We ran r²SCAN+rVV10 on C7H10NO6P (P-1, no. 2) and found that its mean electron effective mass is 4.30 m_e.
We ran r²SCAN on RbBC4N4 (I41/a, no. 88) (remark: The slope is steeper than 3 meV/K, far beyond any that we have tested, so it's doubtful) and found that its band edge's slope at 300 K (valence edge at a fixed lattice) is 1.82 meV/K, its band edge's zero point shift (valence edge at a fixed lattice) is 379 meV and its band edge's shift at 300 K (valence edge at a fixed lattice) is 784 meV.
When C12H9Cl3INO (P-1) is calculated with r²SCAN+rVV10, the field gradient Vzz (O) is 14.7 ×10²¹ V/m², the field gradient's asymmetry (O) is 0.61, the quadrupole coupling size (O) is 9.09 MHz, the highest NQR line (O) is 2.56 MHz, the field gradient Vzz (N) is -7.71 ×10²¹ V/m² and the field gradient's asymmetry (N) is 0.29.
When Y3ZnTe2 (Immm) is calculated with r²SCAN+rVV10 (remark: metallic, and in good metals electrons carry most of the heat), the bulk over shear modulus is 1.84, the longitudinal sound speed is 4.31 km/s, the transverse sound speed is 2.42 km/s, the mean sound speed is 2.69 km/s, the Debye temperature is 265 K and the minimum lattice thermal conductivity is 0.56 W/(m K).
We ran r²SCAN+rVV10 with HSE06 band edges on Pm-3m NiAl(110) on F-43m ZnS(110) (remark: this method failed a lab check: a barrier's change between two metals on one substrate) and found that its electron barrier is 1.21 eV and its hole barrier is 2.19 eV.
When C17H17O5P (P21) is calculated with r²SCAN+rVV10 shifted to the HSE06 gap, the refractive index at 589 nm (along b) is 1.63, the refractive index at 589 nm (at 37° from a) is 1.92 and the refractive index at 589 nm (at 22° from c) is 2.07.
When Ga on Ge's site in Al6Ge5 (R-3c) (site 18e at 0.35 0 0.25, in the growth that favours it most) is calculated with r²SCAN with HSE06 band edges, the formation energy with Fermi level at valence band top (charge 0) is 0.63 eV and the formation energy with Fermi level at valence band top (charge -1) is 0.63 eV.
We ran PBEsol on Ta2Ag (Fmmm) and found that its density of states within about 0.2 eV of the Fermi level is 0.671 states/eV per atom, its mean Fermi velocity is 4.559 10⁵ m/s, its shear modulus (Hill average) is 59.50 GPa, its Young's modulus (Hill average) is 160.6 GPa, its Poisson's ratio (Hill average) is 0.349 and its longitudinal speed of sound in a polycrystal is 4.129 km/s.
We ran r²SCAN on V2MoGe6 (C222, no. 21) and found that its states at the Fermi level is 0.28 per eV per atom.
When C18H16N2S2 (P21/c, no. 14) is calculated with r²SCAN+rVV10, the field gradient Vzz (N) is -9.23 ×10²¹ V/m², the field gradient's asymmetry (N) is 0.25, the quadrupole coupling size (N) is 4.56 MHz, the highest NQR line (N) is 3.71 MHz, the field gradient Vzz (S) is -22.7 ×10²¹ V/m² and the field gradient's asymmetry (S) is 0.78.
When Cu2CdSiTe2S2 (C2, no. 5) is calculated with r²SCAN with spin–orbit coupling (remark: The undoped crystal's own electrons and holes change the coefficient by 10 μV/K or more up to 10¹⁸ per cm³ at 900 K, and the second set's often at heavier doping and lower temperature too. Those values hang on the gap, and on giving electrons and holes the same relaxation time. r2SCAN usually makes a gap too narrow. HSE06 gives these bands a gap of 1.55 eV), the undoped carriers of each sign (600 K) is 1.9e+15 per cm³ and the undoped carriers of each sign (900 K) is 1.1e+17 per cm³.
We ran r²SCAN on ordered Hf2.5Zr2.5Ga3 (Amm2, no. 38) and found that its nearest neighbours (Hf–Ga) is 2.75 Å and its nearest neighbours (Zr–Ga) is 2.76 Å.
When CoTi2O2(PO4)2 (P21/c) is calculated with r²SCAN+U, the energy above hull is 0.0 meV/atom and the density is 3.60 g/cm³.
We ran r²SCAN+rVV10 on Pnma Sb2S3(100) on Cmce BaB2Se6(001) and found that its work of separation is 0.22 J/m², its shortest distance across is 3.47 Å and its interface dipole is 0.02 eV.
When YMgAl (P-62m) is calculated with r²SCAN, the shear modulus is 47.6 GPa, the Young's modulus is 113 GPa, the Poisson ratio is 0.19, the density is 3.27 g/cm³, the hydrostatic bulk modulus is 60.0 GPa and the universal anisotropy index is 0.32.
We ran r²SCAN+rVV10 on EuPd15Se32 (P1, no. 1) and found that its volume is 22.3 Å³/atom.
When Sr3Cu2Cd2P4 (P-3m1, no. 164) is calculated with r²SCAN shifted to the HSE06 gap, the calculated onset above band gap is 0.85 eV, the onset of direct absorption at 10 per μm is 2.39 eV, the direct absorption at 589 nm is 3.6 per μm and the efficiency of an ideal solar cell 0.5 μm thick by direct absorption is 17.2 %.
We ran r²SCAN on Co3AlSi5 (C2/c, no. 15) and found that its net magnetic moment is 0.00 μB/atom.
When Cr5MnIr6 (Immm) is calculated with r²SCAN, the mean Bader charge (Cr) is 0.96 e, the mean Bader charge (Mn) is 0.82 e and the mean Bader charge (Ir) is -0.93 e.
When SrSe2 (C2/c) is calculated with r²SCAN+rVV10, the elastic constant (C44) is 28.0 GPa, the elastic constant (C55) is 11.7 GPa, the elastic constant (C66) is 20.8 GPa, the elastic constant (C15) is 1.1 GPa, the elastic constant (C25) is 4.9 GPa and the elastic constant (C35) is 1.4 GPa.
When BaTa2O6 (P-31m, no. 162) (+3% biaxial strain parallel to (11-20)) is calculated with HSE06+BSE, the binding energy of the lowest direct exciton is 1.209 eV, the energy of the lowest bright exciton is 4.785 eV and the refractive index at 589 nm with excitons is 2.071.
We ran r²SCAN on ThSi (Pnma) and found that its electron phonon coupling lambda is 0.48, its three lowest branches share of lambda is 26 %, its superconducting temperature is 0.78 K, its superconducting temperature anisotropic is 1.3 K, its superconducting temperature by McMillan's formula is 0.99 K and its superconducting temperature by Allen and Dynes formula is 1.0 K.
We ran r²SCAN+rVV10 on 3R-Lu2CCl2 and found that its field gradient Vzz (Cl) is 0.74 ×10²¹ V/m², its field gradient's asymmetry (Cl) is 0.00, its quadrupole coupling size (Cl) is 1.47 MHz and its highest NQR line (Cl) is 0.735 MHz.
When Mn3Fe3Co2Ni4 (P2/m, no. 10) is calculated with r²SCAN, the net magnetic moment is 2.16 μB/atom.